DFT results

Crystal  Space group  Functional  Colour CIELAB (L*)  Colour CIELAB (a*)  Colour CIELAB (b*)  Colour CIELAB (C*)
WMoC2 (tungsten molybdenum carbide)  Pmm2  r2SCAN  74  0.00  -4  4
LaSc2O2N  P-3m1  r2SCAN  82  -3  43  43